YRe2SiC (Cmcm) / optB88-vdW / density of states within about 0.4 eV of the Fermi level 0.506 states/eV per atom
RbBeVO<sub>4</sub> (#216) / DFT-r2SCAN / calculated band gap 3.7 eV